Calculated properties

rock-salt ZnS in Fm3̄m; PET-OMAD-S (machine-learned potential); unit cell volume (Z = 4): 126.3 Å³
InScAl3Sb5 in Imm2; r2SCAN; cell volume (Z = 2): 636.3 Å³